{"compound": "GaPSZn", "space_group": "Pmn2_1", "method": "derived from HSE06, and from the study of doping limits (r2SCAN, against HSE06's band edges)", "span between the two doping limits [eV]": 1.84}
{"compound": "Al5Co6Ti", "space_group": "Cmmm", "method": "MACE-MPA-0 (machine-learned potential)", "shear modulus (Hill average) [GPa]": 105.7, "Young's modulus (Hill average) [GPa]": 267.5, "Poisson's ratio (Hill average)": 0.265, "longitudinal speed of sound in a polycrystal [km/s]": 7.276, "transverse speed of sound in a polycrystal [km/s]": 4.112, "elastic Debye temperature [K]": 596.9}
{"compound": "GeS4Sc2", "space_group": "Fd-3m", "system": "in the Sc2GeSe4 lattice", "method": "r²SCAN", "shear modulus (Hill average) [GPa]": 6.89, "Young's modulus (Hill average) [GPa]": 19.48, "elastic constant C11 [GPa]": 61.00, "elastic constant C12 [GPa]": 26.23, "elastic constant C44 [GPa]": 3.28}
{"compound": "F7Fr3Os", "space_group": "P4/mbm", "method": "r²SCAN", "sizes of spin moments (with spin-orbit coupling, Os) [μB]": 0.94, "net spin moment (with spin-orbit coupling) [μB per formula unit]": 1.86}
{"compound": "C3H5NO2SZn", "space_group": "P2_12_12_1", "method": "r²SCAN", "refractive indices for light polarised (along a)": 1.785, "refractive indices for light polarised (along b)": 1.765, "refractive indices for light polarised (along c)": 1.809}
{"compound": "CdPRb", "space_group": "P6_3/mmc", "method": "B3LYP", "computed smallest direct gap [eV]": 1.170}
{"compound": "lautite (AsCuS)", "space_group": "Pnma", "method": "r2SCAN with spin–orbit coupling", "remark": "The undoped crystal's own electrons and holes change the coefficient by 10 μV/K or more up to 10¹⁹ per cm³ at 300 K, up to 10²⁰ at 600 K and up to 10²⁰ at 900 K, and the second set's often at heavier doping and lower temperature too. Those values, of which some even have their sign reversed, hang on the overlap, and on giving electrons and holes the same relaxation time. r2SCAN can close a real gap. HSE06 gives these bands a gap of 0.57 eV", "undoped Seebeck coefficient (300 K) [μV/K]": -54, "undoped Seebeck coefficient (600 K) [μV/K]": -67, "undoped Seebeck coefficient (900 K) [μV/K]": -61}
{"compound": "S2Se2SnZr", "space_group": "P-4", "method": "GGA-PBEsol", "hole mass (harmonic mean over directions) [m_e]": 1.027}